Calculated properties

amorphous Al70Hf30 oxynitride with 32% N by r2SCAN+rVV10 (remark: a learned potential made the glass) => density 5.67 g cm⁻³
V6O5F19 (P1, No. 1) by r2SCAN+U+rVV10 => density 3.46 g cm⁻³
PdNiSi4 (R-3m, No. 166) by DFT (r2SCAN) => density 5.286 g cm⁻³, mean NN distance 2.365 Å, a-axis length 3.938 Å, c 19.47 Å, mean distance between the palladium site and the 8 closest atoms 2.469 Å
LiBe2H3(BH4)2 (I-4, No. 82) by DFT (r2SCAN) => density 0.67 g cm⁻³, signed distance to the hull of all other phases (positive above) 39 meV atom⁻¹, cohesive energy 3.12 eV/atom
La2Y (P6_3/mmc, No. 194) by DFT (PBEsol) => density 6.18 g cm⁻³, signed distance to the hull of all other phases (positive above) 12 meV atom⁻¹, DOS(EF) 1.73 per eV per atom
magnesium boron nitride (Mg3BN3) (P6_3/mmc, No. 194) by DFT (r2SCAN) => density 2.41 g cm⁻³, signed distance to the hull of all other phases (positive above) 16 meV atom⁻¹, cohesive energy 4.71 eV/atom; vs experiment: density 2.39 g/cm³ (hexagonal, Mg3BN3(I), low-pressure phase)
ZnBeSi2N4 (I-4, No. 82) by r2SCAN+rVV10 => density 4.19 g cm⁻³, signed distance to the hull of all other phases (positive above) 50 meV atom⁻¹, cohesive energy 5.49 eV/atom
Na2(H2SeO3)(SeO4)·H2O (Cmc2_1, No. 36) by DFT (r2SCAN) => density 3.06 g cm⁻³
amorphous Si0.66Zr0.23Zn0.11O1.89 by r2SCAN+rVV10 (remark: a learned potential made the glass) => density 3.139 g cm⁻³, tensile modulus 73.955 GPa, cation coordination number (mean) 4.392, average bond length 1.799 Å, formation energy -2.999 eV/atom
TiSTe (P3m1, No. 156) by r2SCAN+D3(BJ) => density 4.919 g cm⁻³, mean NN distance 2.529 Å, a-axis length 3.582 Å, mean distance between the titanium site and the 3 closest atoms 2.400 Å
HfMo3O6 (C2/m) by DFT (r2SCAN) => density 7.62 g cm⁻³, signed distance to the hull of all other phases (positive above) 159 meV atom⁻¹, cohesive energy 6.28 eV/atom
amorphous silicon strontium aluminum oxynitride (Sr/(Si+Sr+Al) = 0.35, Al/(Si+Sr+Al) = 0.08, N/(N+O) = 0.36) by r2SCAN+rVV10 (remark: a learned potential made the glass) => density 3.484 g cm⁻³, tensile modulus 91.867 GPa, cation coordination number (mean) 4.949, average bond length 2.141 Å, formation energy -2.432 eV/atom